Calculated properties

Calculations on Li₃Zn₃Ti₆O₁₆ (space group P2₁) with r2SCAN+U yield an enthalpy of formation of -2.84 eV/atom.